Calculated properties

| crystal | symmetry | case | functional | V/N [Å^3/atom] |
|---|---|---|---|---|
| MnCo2Ge | Fm-3m | -1% biaxial strain in the (111) plane | DFT-PBEsol | 11 |